DFT results

We ran r2SCAN+U on Mn2V3F10 in C2/m and found that its volume per atom is 12.8 Å3/atom. We ran r2SCAN on BaCaAg2SeTeF2 in Imm2 and found that its volume per atom is 21.9 Å3/atom. We ran r2SCAN+rVV10 on NiAs-type NiBi in P63/mmc and found that its volume per atom is 18.9 Å3/atom. We ran r2SCAN on intermetallic Ti5Pt3 in #115 and found that its volume per atom is 15.6 Å3/atom.